Calculated properties

r2SCAN+rVV10 run on C4H8F4MoN2O4Zn (P3121) finished: electrons per atom (filled shells, N 2p) = 3.6, band centre from the valence band top (filled shells, N 2p) = -4.47 eV, electrons per atom (filled shells, H 1s) = 0.5, band centre from the valence band top (filled shells, H 1s) = -6.32 eV, electrons per atom (filled shells, Zn 3d) = 10, band centre from the valence band top (filled shells, Zn 3d) = -3.77 eV
r2SCAN+rVV10 run on Bi2Ca2Ra2S (I4/mmm, #139) finished: electrons per atom (filled shells, Bi 6s) = 1.9, band centre from the valence band top (filled shells, Bi 6s) = -9.57 eV, electrons per atom (filled shells, Bi 6p) = 4.9, band centre from the valence band top (filled shells, Bi 6p) = -1.07 eV, electrons per atom (filled shells, S 3p) = 5.4, band centre from the valence band top (filled shells, S 3p) = -3.68 eV
r2SCAN meta-GGA run on Ti2Ni3Ir3 (Pmmm) finished: electrons per atom (filled shells, Ti 3d) = 2.9, band centre from the Fermi level (filled shells, Ti 3d) = -2.84 eV, electrons per atom (filled shells, Ni 3d) = 8.8, band centre from the Fermi level (filled shells, Ni 3d) = -2.14 eV, electrons per atom (filled shells, Ir 5d) = 8.0, band centre from the Fermi level (filled shells, Ir 5d) = -3.38 eV
r2SCAN meta-GGA run on Mg3N3W (Cmcm, #63) finished: electrons per atom (filled shells, W 5d) = 4.3, band centre from the Fermi level (filled shells, W 5d) = -3.88 eV, electrons per atom (filled shells, N 2p) = 4.7, band centre from the Fermi level (filled shells, N 2p) = -4.09 eV
r2SCAN+rVV10 run on AgCrP2Se6 (C2) finished: electrons per atom (filled shells, Ag 4d) = 9.9, band centre from the valence band top (filled shells, Ag 4d) = -3.37 eV, electrons per atom (filled shells, Cr 3d) = 4.7, band centre from the valence band top (filled shells, Cr 3d) = -2.41 eV, electrons per atom (filled shells, P 3p) = 3.0, electrons per atom (filled shells, Se 4p) = 4.4
r2SCAN meta-GGA run on BaGe2HfO7 (C2, #5) finished: electrons per atom (filled shells, Ba 5p) = 5.9, band centre from the valence band top (filled shells, Ba 5p) = -9.75 eV, electrons per atom (filled shells, Hf 5d) = 1.7, band centre from the valence band top (filled shells, Hf 5d) = -2.93 eV, electrons per atom (filled shells, Ge 4s) = 0.5, band centre from the valence band top (filled shells, Ge 4s) = -6.99 eV
r2SCAN meta-GGA run on Al6Ga12Zn (R-3, #148) finished: electrons per atom (filled shells, Al 3p) = 2.0, band centre from the Fermi level (filled shells, Al 3p) = -4.53 eV
r2SCAN meta-GGA run on HfRh6V (P4/mmm, #123) finished: electrons per atom (filled shells, Hf 5d) = 2.9, band centre from the Fermi level (filled shells, Hf 5d) = -3.06 eV, electrons per atom (filled shells, V 3d) = 3.7, band centre from the Fermi level (filled shells, V 3d) = -2.24 eV, electrons per atom (filled shells, Rh 4d) = 8.2, band centre from the Fermi level (filled shells, Rh 4d) = -2.90 eV